Simulation summary

UNSe (P4/nmm, tetragonal) by DFT-r2SCAN → −ΔE_rxn with H2O(s) 0.91 eV per molecule
scheelite-type yttrium orthovanadate by DFT-r2SCAN → −ΔE_rxn with H2O(s) 0.00 eV per molecule
rhombohedral barium titanate (R3m, rhombohedral) by DFT-r2SCAN → −ΔE_rxn with H2O(s) 0.00 eV per molecule